Calculated properties

According to PBEsol, intermetallic ZrW₄Mo₅ (P4/mmm, no. 123) has a unit cell volume of 159.6 Å³ and a number of atoms in the cell of 10.

At the r2SCAN level, SrLaAlSiO₆ (F-43m, no. 216) shows a unit cell volume of 415.2 Å³, a number of atoms in the cell of 40 and a volume per atom of 10.38 Å³.

According to PET-OMat-S (machine-learned potential), Ba3SrAg4P2As2 (Cm) has a unit-cell volume of 645.6 Å³ and a number of formula units Z of 2.

At the r2SCAN+D3(BJ)-ATM level, Al₄InP₃Se₃ (Pmm2, no. 25) shows a unit cell volume of 256.8 Å³ and a number of atoms in the cell of 11.

At the PBEsol level, intermetallic Y₆FeSn₂ (P-62m, no. 189) shows a unit cell volume of 236.5 Å³ and a number of atoms in the cell of 9.

At the r2SCAN level, the sodium promethium plutonium sulfide Na₄Pm₃PuS₈ (R-3m, no. 166) shows a unit cell volume (hexagonal axes, 48 atoms) of 1153 Å³ and a volume per atom of 24.02 Å³.

According to PBEsol, 2H-carborundum (P6₃mc, no. 186) has a cell volume V of 41.58 Å³ and a number of atoms in the cell of 4.

At the r2SCAN+D3(BJ) level, elemental sulfur (R-3m, no. 166) (remark: doubtful) shows a conventional cell volume (hexagonal axes) of 129.2 Å³ and a number of atoms in the cell of 6.

According to MACE-MPA-0 (machine-learned potential), InGaB₃P₅ (Cm, no. 8) has a cell volume V of 308.7 Å³ and a number of formula units Z of 2.

According to r2SCAN, the zirconium osmium carbide Zr₄Os₂C (Fd-3m, no. 227) has a conventional cell volume of 1934 Å³ and a number of atoms in the cell of 112.

According to PBEsol, the hafnium titanium bismuth arsenide Hf₃TiBi₂As₂ (P3m1, no. 156) has a unit cell volume of 169.8 Å³ and a number of atoms in the cell of 8.

At the HSE06 level, Ca2ZnTe3 (P6322) shows a unit cell volume (Z = 2) of 360.0 Å³.

At the r2SCAN+U level, ZnNiAl4O8 (F-43m) shows a cell volume of 528.6 Å³ and a number of atoms in the cell of 56.

According to PBEsol, cerium monosilicide (Pnma, no. 62) has a conventional cell volume (8 atoms) of 178.1 Å³.

According to r2SCAN+rVV10, the copper niobium fluoride CuNbF₆ (R-3, no. 148) has a unit cell volume (hexagonal axes, 24 atoms) of 311.3 Å³.

At the rVV10 level, Pt₃Se₄Te₂ (Cm, no. 8) shows a volume of the conventional unit cell of 419.2 Å³ and a number of atoms in the cell of 18.